We ran PET-MAD-S 1.6 (machine-learned potential) on AgSn2Te3 in Immm (+3% uniaxial strain along [010]) and found that its lowest optical phonon at the zone centre (negative if imaginary) is -46.53 cm⁻¹. When the Li interstitial in vanadium pentoxide (V2O5) in Cmcm is calculated with r2SCAN+rVV10 with HSE06 band edges, the transition level below conduction band (+1/0) is 0.92 eV. We ran HSE06+SOC on holes in Cs4PbCl6 in R-3c (remark: The holes are so heavy that they may hop rather than move in bands, which the calculation assumes) and found that its Seebeck coefficient at 600 K (doping 1e+18 per cm³) is 760 μV/K, its Seebeck coefficient at 600 K (doping 1e+19 per cm³) is 562 μV/K, its Seebeck coefficient at 600 K (doping 1e+20 per cm³) is 362 μV/K and its Seebeck coefficient at 600 K (doping 1e+21 per cm³) is 153 μV/K. We ran HSE06 hybrid DFT on Ag3YGa2Se6 in I-4 and found that its density is 5.267 g/cm³, its mean distance to the nearest neighbour is 2.511 Å, its lattice constant a is 6.051 Å, its lattice constant c is 35.33 Å and its mean distance from the Y site to its 4 nearest neighbours is 2.730 Å. We ran r2SCAN+U on Li2FeRh3O8 in R-3m and found that its magnetic moment is 0.50 μB/atom. When Ca2RhSbO6 in P21/c is calculated with r2SCAN meta-GGA, the electronic permittivity is 5.71, the ionic permittivity is 8.20, the refractive index is 2.39, the birefringence is 0.045, the reflectance below the gap is 0.168 and the electronic polarisability is 17.1 Å³ per formula unit. We ran r2SCAN meta-GGA on the (11-20) surface of Fe5NiAl4 in R3m and found that its work function is 4.68 eV. We ran r2SCAN meta-GGA on Na2YbWO4(PO4) in Ibca and found that its energy above hull is 17 meV/atom, its cohesive energy is 5.61 eV/atom, its density is 5.08 g/cm³ and its formation energy with spin-orbit coupling is -2.669 eV/atom. When VPt2Zn in P4/mmm is calculated with r2SCAN meta-GGA, the colour CIELAB (L*) is 81, the colour CIELAB (a*) is -2, the colour CIELAB (b*) is -1 and the colour CIELAB (C*) is 2. We ran HSE06 hybrid DFT on Cs2CmF6 in P-3m1 and found that its calculated band gap is 2.55 eV. We ran DFT (PBEsol) on tin carbide (SnC) in P42/mnm (+1% uniaxial strain along [001]) and found that its volume is 16.8 Å³/atom. We ran PBE0 on a defect pair of the H interstitial and a Sc-for-Hf substitution in m-hafnium oxide and found that its binding energy (positive if they attract) (Sc_Hf(0) + H_i(+1) → Sc_Hf–H_i(+1)) is 0.27 eV, its binding energy (positive if they attract) (Sc_Hf(-1) + H_i(+1) → Sc_Hf–H_i(0)) is 0.50 eV and its binding energy (positive if they attract) (Sc_Hf(-1) + H_i(-1) → Sc_Hf–H_i(-2)) is -0.13 eV. When a-Hf0.66Nb0.34O2.17 is calculated with r2SCAN+rVV10 (remark: a learned potential made the glass), the Cahill-Pohl minimum thermal conductivity at 300 K is 0.87 W/(m K), the Cahill-Pohl minimum thermal conductivity at high temperature is 0.96 W/(m K), the longitudinal speed of sound is 4.70 km/s and the transverse speed of sound is 2.47 km/s. When lithium vanadium pyrophosphate (LiVP2O7) in P21 is calculated with r2SCAN+U and HSE06, the elastic constant (C46) is -13.5 GPa. When the (111) MgAgBi surface in Pnma is calculated with r2SCAN+rVV10, the work function is 4.18 eV. We ran r2SCAN meta-GGA on CsK2LiH4 in Cmcm and found that its energy above hull is 28 meV/atom, its cohesive energy is 1.97 eV/atom and its density is 2.13 g/cm³.